We ran r2SCAN+rVV10 shifted to the HSE06 gap on Y2MgSe4 spinel and found that its direct absorption at 589 nm is 0.00 per μm and its efficiency of an ideal solar cell 0.5 μm thick by direct absorption is 4.7 %.